First-principles data

* HAs2PO6 [#14]: r²SCAN+SOC r2SCAN Eg w/ SOC 4.56 eV
* Ta4NbW [#12], ε_biax = -0.8% in the (010) plane: PET-OMAD-S (machine-learned potential) lowest optical phonon frequency at Γ (imaginary shown as negative) 94.31 cm⁻¹
* LuCr4Al8 [#139], (110) surface plane, half a plane of Cr termination above 2 Al: r2SCAN meta-GGA work function φ 4.30 eV
* Zr3CuAu5Al3 [#44]: r2SCAN meta-GGA lowest optical phonon frequency at Γ (imaginary shown as negative) 17.64 cm⁻¹